First-principles data

Q: What does HSE06 hybrid DFT give for the point defect S_As in As6Ca5Ga2 in Pbam (4h position, fractional coordinates 0.16, 0.1, 0.5) (remark: further charges may be stable)?
A: The transition level above valence band (+1/-1) is 0.60 eV and the transition level below conduction band (+1/-1) is 0.10 eV.

Q: What does r2SCAN with HSE06 band edges give for the point defect H_i in wurtz-stannite Cu2MgS4Si?
A: The transition level above valence band (+1/-1) is 1.25 eV and the transition level below conduction band (+1/-1) is 1.81 eV.